Calculated properties

r2SCAN run on Zn2NiCoSc2 [Pmma, orthorhombic], superlattice period 1 + 1 finished: mean interatomic distance between nickel and its 12 nearest neighbouring atoms = 2.726 Å